DFT results

TaOI2 (C2/m) was studied in rev-vdW-DF2, where its cell volume V (16 atoms) equals 431.8 Å³.

Within GGA-PBEsol, orthorhombic Hf3Re (No. 71) is found to have a cell volume V of 155.2 Å³ and a number of atoms in the cell of 8.

Within PET-MAD-S 1.6+D3(BJ) (machine-learned potential), rhombohedral Ga3InO6 (No. 146) is found to have a cell volume V (hexagonal axes) of 308.1 Å³ and a number of formula units Z of 3.

Within r²SCAN, monoclinic MoSi6W2 (No. 12) is found to have a cell volume V of 241.1 Å³, a number of atoms in the cell of 18 and a volume per atom of 13.40 Å³.

Within r²SCAN, orthorhombic AgAlSe4Sn (No. 74) is found to have a cell volume V of 674.8 Å³ and a number of formula units Z of 4.

Within PET-OMAD-S+D3(BJ) (machine-learned potential), Mg2Zn5O7 (R3m) is found to have a cell volume V (hexagonal axes) of 488.0 Å³ and a number of formula units Z of 3.

Mg2Zr6N9 (Cmc21) was studied in r²SCAN, where its cell volume V equals 807.2 Å³ and its number of formula units Z equals 4.

Pb2Zn3Se3Te2 (R3m) was studied in r²SCAN, where its cell volume V (hexagonal axes, 30 atoms) equals 924.2 Å³ and its volume per atom equals 30.81 Å³.